Calculated properties

crystal	space group	case	method	result	experiment
CoIrRu	P3m1	under 4 GPa pressure	PBEsol+DMFT	γ<sub>el</sub> 18.603 mJ/(mol K²)	-
Sn<sub>2</sub>Au	I4/mcm	-	DFT (r2SCAN)	E<sub>hull</sub> 139 meV per atom; atomization energy per atom 3.27 eV atom⁻¹; density of states at the Fermi level 0.35 per eV per atom; unenhanced Sommerfeld coefficient γ 2.49 mJ/(mol K²); density 10.04 g cm⁻³; formation energy with SOC 0.049 eV atom⁻¹	Sn2Au (ε, Pbca): formation enthalpy -42.43 kJ/mol (273 K); Sn2Au (ε, orthorhombic, Pbca): density 10.07 g/cm³
Ga<sub>3</sub>Co<sub>4</sub>Ni	P4/mmm	-	PBEsol+DMFT	γ<sub>el</sub> 51.264 mJ/(mol K²)	-
Ag<sub>2</sub>Y<sub>2</sub>Ge<sub>3</sub>	Cmcm	-	DFT (r2SCAN)	E<sub>hull</sub> 42 meV per atom; atomization energy per atom 4.24 eV atom⁻¹; density of states at the Fermi level 0.24 per eV per atom; unenhanced Sommerfeld coefficient γ 3.92 mJ/(mol K²); density 7.14 g cm⁻³	-